First-principles data

Calculations on antiperovskite Fe3GaN with DFT (PBE) yield a cell volume V (Z = 1) of 54.35 Å³.

Calculations on Au2SnIn in Fm-3m, no. 225 with r2SCAN meta-GGA yield a cell volume V (16 atoms) of 342.5 Å³.

With DFT (PBEsol), we obtain for wurtzite indium monophosphide a cell volume V of 101.5 Å³, a number of formula units Z of 2 and a volume per atom of 25.38 Å³.

With r2SCAN meta-GGA, we obtain for RhSb3 in Im-3 a cell volume V (Z = 8) of 807.2 Å³.

Calculations on Y2Rh2Zn3 in C2/m, no. 12 with r2SCAN meta-GGA yield a cell volume V (14 atoms) of 255.5 Å³.

With r2SCAN meta-GGA, we obtain for AlSiP3 in Pnma, no. 62 a cell volume V of 355.8 Å³ and a number of atoms in the cell of 20.

Calculations on alamosite (lead(II) metasilicate) with DFT (PBE) yield a cell volume V (Z = 12) of 944.4 Å³.

Calculations on Ca2CoNi3 in C2/m, no. 12 with SevenNet-0 (machine-learned potential) yield a cell volume V of 185.7 Å³ and a number of formula units Z of 2.

With GFN1-xTB (tight binding), we obtain for Ga3AlO6 in Cm, no. 8 a cell volume V of 222.2 Å³ and a number of atoms in the cell of 20.

Calculations on CsNbB2O6 in Pmn2_1, no. 31 with r2SCAN meta-GGA yield a cell volume V (Z = 2) of 295.8 Å³.

Calculations on Ti2MoC2 in P-6m2, no. 187 with PET-OMAD-S (machine-learned potential) yield a cell volume V of 118.5 Å³, a number of atoms in the cell of 10 and a volume per atom of 11.85 Å³.

Calculations on Ti5Mn3Ge4 in C2/m, no. 12 with PET-OMat-S (machine-learned potential) yield a cell volume V of 357.0 Å³ and a number of atoms in the cell of 24.